DFT results

| crystal | space group | system | experiment | method | remark | result |
|---|---|---|---|---|---|---|
| BeSiB | F-43m | - | - | r²SCAN | - | heat of formation 0.41 eV per atom |
| LaZn2AlGe | P4/nmm | - | - | r²SCAN | - | heat of formation -0.55 eV per atom |
| HgPt3S4 | P21/c | - | - | TASK | - | calculated difference between the minimum direct gap and the fundamental gap with the TASK functional 0.00 eV |
| tetragonal La$_8$InBi$_5$ | I$\bar{4}$ | - | - | r²SCAN+rVV10 | - | magnetic moment 0.26 Bohr magnetons per atom |
| hcp Al | - | - | Al (Fm-3m): bulk modulus 75 GPa (pure, soft) | r²SCAN | - | bulk modulus 89 GPa |
| CoPt2Ni | C2/m | - | - | GGA-PBEsol | - | magnetic moment 0.86 Bohr magnetons per atom |
| hexagonal CsKTe | P6$_3$ | - | - | SCAN | - | heat of formation -1.21 eV per atom |
| rhombohedral YNiAl$_4$Ge$_2$ | R$\bar{3}$m | - | - | r²SCAN | - | calculated band gap 0.00 eV |
| tetragonal TiV$_2$Sn | P4$_2$/mmc | 119Sn Mössbauer effect | - | r²SCAN | - | Sn Mössbauer isomer shift with respect to CaSnO$_3$ or SnO$_2$ 1.46 mm/s; tin quadrupole splitting Δ 0.42 mm/s; tin electric field gradient (V$_{zz}$) -4.97 ×10²¹ V/m²; EFG asymmetry parameter η at the Sn site 0.43 |
| wakefieldite (YVO$_4$) | - | - | - | r²SCAN+rVV10 | - | heat of formation -3.33 eV per atom |
| tetragonal Ba$_4$CaF$_{10}$ | I4/m | - | - | r²SCAN | - | C$_{11}$ 102 GPa; C$_{12}$ 45.0 GPa; C$_{13}$ 46.6 GPa; C$_{33}$ 104 GPa; C$_{44}$ 24.7 GPa; C$_{66}$ 26.2 GPa |
| rhombohedral CuInO$_2$ | R$\bar{3}$m | constrained to the CuTlO$_2$ lattice | - | HSE | - | calculated minimum direct energy gap 2.204 eV |
| hexagonal Ti$_4$GaPN$_2$ | P$\bar{6}$m2 | - | - | r²SCAN | - | 3p orbital population per P atom (occupied states) 3.7; occupied P 3p band center relative to the Fermi level -3.94 eV; 2p orbital population per N atom (occupied states) 4.1; occupied N 2p band center relative to the Fermi level -5.56 eV |
| orthorhombic K$_2$YF$_5$ | Pnma | electron transport | - | r²SCAN + SOC | - | thermopower at 900 K for a doping level of 1e+18 cm⁻³ -560 uV/K; thermopower at 900 K for a doping level of 1e+19 cm⁻³ -363 uV/K; thermopower at 900 K for a doping level of 1e+20 cm⁻³ -177 uV/K |
| hexagonal WNi$_2$Al | P6$_3$/mmc | - | - | WC | - | calculated band gap 0.00 eV |
| La3Fe3Ga | Cmcm | - | - | r²SCAN | - | NN Fe–Fe separation 2.48 Å; minimum Fe–Ga interatomic distance 2.57 Å; minimum La–Fe interatomic distance 2.97 Å |
| orthorhombic PbSi$_7$C$_2$Ge$_6$ | Imm2 | uniaxial [001] strain of +0.8% | - | MACE-MPA-0 (machine-learned potential) | - | lowest q = 0 optical phonon frequency ν$_{opt}$ (minus sign if imaginary) 35.21 cm^-1 |
| P6$_3$/mmc AuSn (0001) on Fd$\bar{3}$m MgCu$_2$ (111) | - | - | - | r²SCAN+rVV10 | - | shortest interatomic distance across the interface 2.54 Å |
| Sn3Te4 | R-3m | - | - | vdW-DF3-opt1 | doubtful: it includes the strain energy of another functional's geometry | heat of formation -0.18 eV per atom |
| orthorhombic La$_2$MnFeSi$_4$ | Amm2 | - | - | r²SCAN | - | C$_{44}$ 78.7 GPa; C$_{55}$ 75.1 GPa; C$_{66}$ 68.1 GPa |
| monoclinic YAlTe$_2$ | Pm | - | - | GGA-PBEsol | without LO-TO splitting | top zone-centre optical mode 301 cm^-1 |
| triclinic Li$_2$Cu$_2$Br$_5$ | P$\bar{1}$ | - | - | r²SCAN+rVV10 | - | average electron effective mass 4.30 mₑ |
| trigonal Nb$_4$W$_2$Mo$_3$ | P$\bar{3}$m1 | - | - | r²SCAN | - | formation energy ΔE$_{cp}$ relative to the most competing phases -7 meV per atom; cohesion energy 6.62 eV per atom; DOS at E$_F$ 0.49 per eV per atom |
| rhombohedral Ca$_2$CuZn | R3m | - | - | r²SCAN+rVV10 | - | 3d orbital population per Cu atom (occupied states) 9.9; occupied Cu 3d band center relative to the Fermi level -3.20 eV; 3d orbital population per Zn atom (occupied states) 10; occupied Zn 3d band center relative to the Fermi level -7.48 eV |